Computed values

Compound; Space group; Functional; Result
SeI2; P42/mnm; r²SCAN+D3(BJ); volume of the unit cell (6 atoms) 251.8 Å³
orthorhombic Hf6BaRbN9; Imm2, orthorhombic; r²SCAN; "volume of the unit cell 552.2 Å³; number of atoms in the cell 34; volume per atom 16.24 Å³"